DFT results

Q: What does r²SCAN give for Ca<sub>3</sub>Cu<sub>3</sub>Ag intermetallic in C2/m?
A: The energy above hull is 39 meV/atom, the cohesive energy is 3.10 eV/atom, the states at Fermi level is 0.48 per eV per atom, the unenhanced Sommerfeld coefficient is 7.84 mJ/(mol K²) and the density is 4.43 g/cm³.

Task: estimate the PBEsol+DMFT result for CoAgCu3 in R3m (-3% biaxial strain in the (0001) plane, other dimensions held).
Answer: electronic heat capacity coefficient γ 30.770 mJ/(mol K²)

Task: estimate the r2SCAN+rVV10 result for In<sub>2</sub>AlSnSe<sub>6</sub> (indium aluminum tin selenide) in C2/c.
Answer: energy above hull 105 meV/atom, cohesive energy 3.47 eV/atom, states at Fermi level 0.17 per eV per atom, unenhanced Sommerfeld coefficient 4.0 mJ/(mol K²), density 5.17 g/cm³ and formation energy with spin-orbit coupling -0.598 eV/atom

Task: estimate the r²SCAN result for Ni<sub>3</sub>Cu<sub>2</sub>Zn<sub>2</sub> intermetallic in C2/m.
Answer: energy above hull 53 meV/atom, cohesive energy 3.62 eV/atom, states at Fermi level 0.59 per eV per atom, unenhanced Sommerfeld coefficient 9.73 mJ/(mol K²) and density 9.02 g/cm³